Computed values

formula  symmetry  case  functional  remark  b-axis lattice thermal conductivity at 300 K (BTE, r2SCAN) with the atomic mass of one element changed [W m-1 K-1]  κ$_{ph}$ ∥ c (300 K, phonon BTE, DFT-r2SCAN, modified mass for one element) [W m-1 K-1]
rhombohedral GaNdTe$_2$  #166  temperature: 300, mass of: Ga, mass: 2.0  Boltzmann equation in r2SCAN+rVV10, with Ga's mass set to 2  without scattering by electrons  2.70  2.03